DFT results

Formula	Space group	Theory	Complexity factor of the electrons in HSE06	Electron mass in HSE06, in the lightest direction [mₑ]	Electron mass in HSE06, in the heaviest direction [mₑ]	Least vertical distance from the electrons' band to the next, near its edge, in HSE06 [eV]	Assured complexity factor of the electrons in HSE06	Assured density-of-states mass of the electrons in HSE06 [mₑ]
SrC2	P3121, #152	HSE06 hybrid DFT	3.6	0.52	0.72	1.05	3.6	1.35